Computed values

At the r²SCAN+rVV10 level, triclinic C6H8FeN4O3 (No. 2) shows a mean Bader basin volume (Fe) of 11.3 Å³, a mean Bader basin volume (C) of 9.9 Å³, a mean Bader basin volume (O) of 17.0 Å³, a mean Bader basin volume (N) of 12.0 Å³ and a mean Bader basin volume (H) of 6.1 Å³.